DFT results

Compound & Space group & Case & Method & Remark & Result \\
\hline
Sc$_{4}$FeTe & #15 & - & r²SCAN & - & density of states at the Fermi energy including spin-orbit interaction 0.48 per eV per atom \\
C$_{4}$H$_{10}$CuN$_{12}$ & #14 & - & HSE06 & - & computed band gap 3.50 eV \\
cubic Laves phase YNi$_{2}$(110) on a cubic GaAs(110) substrate & - & - & r²SCAN+rVV10 & this method failed a lab check: work of separation & W$_{sep}$ 2.57 J/m2 \\
Sb$_{2}$AsS$_{2}$ & #12 & Sb-121 Mossbauer data & r²SCAN+rVV10 & - & average isomer shift relative to InSb -4.96 mm/s \\
HfSiO$_{4}$ & #141 & O vacancy next to Ti at the Hf position & HSE06 & - & (−1/−2) level relative to the valence band maximum 5.74 eV; (−1/−2) level's depth below the conduction band minimum 1.50 eV \\
CoO(OH) & #62 & - & r²SCAN+U & - & computed smallest direct gap 2.35 eV \\
PrP & Fm-3m & - & r²SCAN + spin-orbit coupling & The undoped crystal's own electrons and holes change the coefficient by 10 μV/K or more up to 10²⁰ per cm³ at 300 K, up to 10²¹ at 600 K and up to 10²¹ at 900 K, and the second set's often at heavier doping and lower temperature too. Those values, of which some even have their sign reversed, hang on the overlap, and on giving electrons and holes the same relaxation time. r2SCAN can close a real gap. In the DFT code and without spin-orbit coupling, HSE06 gives these bands no gap & intrinsic conductivity normalised by the relaxation time τ at 300 K 53 ×10¹⁸ per Ω m s; intrinsic conductivity normalised by the relaxation time τ at 600 K 56 ×10¹⁸ per Ω m s; intrinsic conductivity normalised by the relaxation time τ at 900 K 60 ×10¹⁸ per Ω m s \\
TiGeO$_{4}$ & #65 & - & HSE06 & - & magnetic moment per atom 0.00 μB/atom \\